Computed values

Task: estimate the r2SCAN result for NiPdPt2 in P4/mmm.
Answer: energy above hull 63 meV/atom, cohesive energy 5.09 eV/atom, states at Fermi level 1.38 per eV per atom, unenhanced Sommerfeld coefficient 13.04 mJ/(mol K²), density 16.27 g/cm³ and formation energy with spin-orbit coupling -0.054 eV/atom

Q: What does r2SCAN+rVV10 give for AuGaBr5 in C2/c?
A: The energy above hull is 47 meV/atom, the cohesive energy is 2.58 eV/atom, the states at Fermi level is 0.05 per eV per atom, the unenhanced Sommerfeld coefficient is 0.84 mJ/(mol K²), the density is 5.08 g/cm³ and the formation energy with spin-orbit coupling is -0.533 eV/atom.

Q: What does r2SCAN give for monoclinic Ga2CoSc8 in C2/m?
A: The energy above hull is 77 meV/atom, the cohesive energy is 4.18 eV/atom, the states at Fermi level is 0.80 per eV per atom, the unenhanced Sommerfeld coefficient is 20.8 mJ/(mol K²) and the density is 4.05 g/cm³.

Q: What does r2SCAN give for Zn2RhO4 in P4122?
A: The energy above hull is 55 meV/atom, the cohesive energy is 4.11 eV/atom, the states at Fermi level is 0.16 per eV per atom, the unenhanced Sommerfeld coefficient is 2.73 mJ/(mol K²) and the density is 6.48 g/cm³.

Task: estimate the r2SCAN result for Sr3Au2Zn9 in Immm.
Answer: energy above hull 78 meV/atom, cohesive energy 2.14 eV/atom, states at Fermi level 0.34 per eV per atom, unenhanced Sommerfeld coefficient 11.2 mJ/(mol K²), density 7.38 g/cm³ and formation energy with spin-orbit coupling -0.330 eV/atom

Q: What does r2SCAN+rVV10 give for monoclinic Ta2Te3 in P2_1/m?
A: The energy above hull is 60 meV/atom, the cohesive energy is 5.20 eV/atom, the states at Fermi level is 0.31 per eV per atom, the unenhanced Sommerfeld coefficient is 3.60 mJ/(mol K²), the density is 9.42 g/cm³ and the formation energy with spin-orbit coupling is -0.355 eV/atom.

Q: What does r2SCAN+rVV10 give for tetragonal AuCu2GeTe4 in I-42m?
A: The energy above hull is 27 meV/atom, the cohesive energy is 3.35 eV/atom, the states at Fermi level is 0.44 per eV per atom, the unenhanced Sommerfeld coefficient is 8.24 mJ/(mol K²), the density is 6.98 g/cm³ and the formation energy with spin-orbit coupling is -0.071 eV/atom.

Task: estimate the r2SCAN result for CrPd5Bi in P4/mmm.
Answer: energy above hull 27 meV/atom, cohesive energy 3.93 eV/atom, states at Fermi level 0.73 per eV per atom, unenhanced Sommerfeld coefficient 12.04 mJ/(mol K²), density 10.92 g/cm³ and formation energy with spin-orbit coupling -0.156 eV/atom

Task: estimate the r2SCAN result for hexagonal PdTi2N in P6_3/mmc.
Answer: energy above hull 53 meV/atom, cohesive energy 5.81 eV/atom, states at Fermi level 0.78 per eV per atom, unenhanced Sommerfeld coefficient 7.36 mJ/(mol K²) and density 7.09 g/cm³

Q: What does r2SCAN give for tetragonal AlRu2Sc3 in P4/mmm?
A: The energy above hull is 3 meV/atom, the cohesive energy is 5.33 eV/atom, the states at Fermi level is 0.47 per eV per atom, the unenhanced Sommerfeld coefficient is 6.72 mJ/(mol K²) and the density is 5.79 g/cm³.

Q: What does r2SCAN give for monoclinic Zr4GeSb7 in Pm?
A: The energy above hull is 2 meV/atom, the cohesive energy is 4.35 eV/atom, the states at Fermi level is 0.26 per eV per atom, the unenhanced Sommerfeld coefficient is 7.3 mJ/(mol K²), the density is 7.59 g/cm³ and the formation energy with spin-orbit coupling is -0.642 eV/atom.

Q: What does r2SCAN give for La6AuN in R-3?
A: The energy above hull is 90 meV/atom, the cohesive energy is 4.53 eV/atom, the states at Fermi level is 0.69 per eV per atom, the unenhanced Sommerfeld coefficient is 13.04 mJ/(mol K²), the density is 6.60 g/cm³ and the formation energy with spin-orbit coupling is -0.561 eV/atom.